DFT results

According to r2SCAN+rVV10, RbSnSe₂S (No. 2) has a F_vib(50 K) of 24 meV per atom, a F_vib(100 K) of 17 meV per atom, a F_vib(200 K) of -11 meV per atom, a F_vib(298 K) of -49 meV per atom, a F_vib(600 K) of -211 meV per atom and a F_vib(1000 K) of -484 meV per atom.
At the PET-OMat-S (machine-learned potential) level, Zn₃SSeTe (No. 44) shows a G_VRH of 26.13 GPa, a VRH-averaged elastic modulus E of 67.52 GPa, a Poisson's ratio (Voigt–Reuss–Hill average) of 0.292, an aggregate compressional wave velocity V_P of 4.240 km s⁻¹, a polycrystalline transverse sound velocity of 2.298 km s⁻¹ and a Debye temperature from elastic constants of 263.5 K.
According to r2SCAN+U, MgTi23O40 (Cm) has a nearest-neighbour Ti–O distance of 1.79 angstrom and a nearest-neighbour Mg–O distance of 2.00 angstrom.
At the HSE level, BaZn₂Ti₂O₇ (No. 44) shows a calculated band-gap energy of 4.05 eV.
According to r2SCAN+rVV10, the 121Sb Mössbauer spectrum of SbAs2 (C2/m) has a δ_IS (Sb, rel. to InSb) of -3.08 mm/s, an eQV_zz(Sb) of 5.78 mm/s, an electric field gradient V_zz at Sb of -13.2 ×10²¹ V/m² and an electric field gradient asymmetry η at the antimony nucleus of 0.70.
At the HSE level, a (100)-oriented surface of Ba₂Sn (No. 62) (outermost layer Ba, subsurface Ba, from the bulk band edges) shows a conduction band minimum below the vacuum level of 1.60 eV.
At the r²SCAN level, Sc₅Hf₆N₁₂ (No. 164) shows a magnetic moment of 0.00 Bohr magnetons per atom.
According to r²SCAN, RuRh₃In₄ (No. 123) has a shear modulus μ of 76.7 GPa, a modulus of elasticity in tension of 201 GPa, a Poisson ratio of 0.31, a ρ_calc of 11 g/cc, a B of 174 GPa and an A^U of 0.28.
According to r²SCAN, CeP2 (Cc) has a formation enthalpy of -1.21 eV per atom.
According to r²SCAN, HfZr₂Fe₉ (No. 156) has a maximum atomic magnetic moment μ_max of 3.15 μ_B, a saturation magnetic polarisation J_s of 1.31 T, an absolute value of the spin polarization at E_F of 8 % and a lowest energy among non-FM spin configurations, referenced to FM of 67 meV per magnetic atom.
At the HSE level, the B_Al-Be_Al complex in wurtzite aluminum nitride (No. 186) (remark: shallow levels aren't counted) shows a lowest stable charge state of -1 e.
According to HISS, PbZn₃S₂Se₂ (No. 6) (on the lattice of HgZn3S2Se2) has a calculated band-gap energy of 1.50 eV.